Simulation summary

Sc6RuSe2 (P-62m) was studied in PET-OMat-S (machine-learned potential), where its volume of the unit cell equals 182.4 Å³ and its number of formula units Z equals 1.
Ra2BiFeO6 (Fm-3m, cubic) was studied in r²SCAN+U, where its volume of the unit cell equals 586.8 Å³, its number of formula units Z equals 4 and its volume per atom equals 14.67 Å³.
Within r²SCAN, Hf2IrPdSi2 (P21/m) is found to have a volume of the unit cell of 190.2 Å³ and a number of formula units Z of 2.
InAl2AsBi2 (Cm) was studied in GGA-PBE, where its volume of the unit cell equals 379.7 Å³ and its number of formula units Z equals 2.
Within GGA-PBE, FeSi-type cobalt monosilicide is found to have a volume of the unit cell (8 atoms) of 86.82 Å³.
Within r²SCAN, MgMn5Se6 (P-62m, hexagonal) is found to have a volume of the unit cell of 292.7 Å³, a number of atoms in the cell of 12 and a volume per atom of 24.39 Å³.
Within PBE0+SOC, Pb6SnSe7 (I4/mmm, tetragonal) is found to have a volume of the unit cell (Z = 2) of 809.9 Å³.
WC (tungsten carbide) (P63mc, hexagonal) was studied in SCAN, where its volume of the unit cell equals 99.86 Å³ and its number of atoms in the cell equals 8.
Within PET-OMat-S (machine-learned potential), Mn3Fe3PtNi (P4mm) is found to have a volume of the unit cell (Z = 1) of 95.06 Å³.
Within r²SCAN+rVV10, BiSeAt (P3m1) is found to have a volume of the unit cell of 106.5 Å³ and a number of formula units Z of 1.
TiTa2C2 (P-3m1, trigonal) was studied in r²SCAN, where its volume of the unit cell equals 62.35 Å³ and its number of atoms in the cell equals 5.
BaMgZrTiO6 (F-43m, cubic) was studied in MACE-MPA-0 (machine-learned potential), where its volume of the unit cell equals 536.5 Å³ and its number of atoms in the cell equals 40.